DFT results

CrSbTe [P213] by r2SCAN -> one-dimensional rms displacement of Cr atoms at 298 K 0.080 Å, one-dimensional rms displacement of Sb atoms at 298 K 0.083 Å, one-dimensional rms displacement of Te atoms at 298 K 0.081 Å
N2O6Pd [P21/c] by r2SCAN+rVV10 -> one-dimensional rms displacement of Pd atoms at 298 K 0.109 Å, one-dimensional rms displacement of N atoms at 298 K 0.115 Å, one-dimensional rms displacement of O atoms at 298 K 0.135 Å